Simulation summary

ScAl2N3 (I-4m2) was studied in WC (remark: without LO-TO splitting), where its highest optical phonon frequency at Γ equals 746 1/cm.
SnHfSSe3 (Pm) was studied in rVV10 (remark: without LO-TO splitting), where its highest optical phonon frequency at Γ equals 301 1/cm.
Within GGA-PBEsol, Mg4ZnSe5 (R3m) (same cell size and shape as Mg4ZnS5) (remark: without LO-TO splitting) is found to have a highest optical phonon frequency at Γ of 389 1/cm.
Within r²SCAN, Ni4SnSi3 (Cmm2) (remark: without LO-TO splitting) is found to have a highest optical phonon frequency at Γ of 349 1/cm.